Computed values

[r²SCAN+D4] monoclinic La2O2Se (C2/m, #12): volume of the unit cell (Z = 4) = 421.4 Å³